Simulation summary

Formula	Space group	Method	Result
titanium tantalum vanadium boride Ti$_{2}$Ta$_{2}$VB$_{6}$	Cmmm	DFT (r2SCAN)	energy above hull 83 meV/atom; cohesive energy 7.00 eV/atom; states at Fermi level 0.19 per eV per atom; unenhanced Sommerfeld coefficient 5.1 mJ/(mol K²); density 8.65 g/cm³; formation energy with spin-orbit coupling -0.899 eV/atom
scandium nickel platinum antimonide Sc$_{4}$NiPt$_{3}$Sb$_{4}$	P-43m	DFT (r2SCAN)	mean linear thermal expansion coefficient at 300 K 9.016 10⁻⁶/K; mean Grüneisen parameter at 300 K 1.735; heat capacity at constant pressure at 300 K 286.3 J/(mol K); entropy at 298.15 K 403.1 J/(mol K)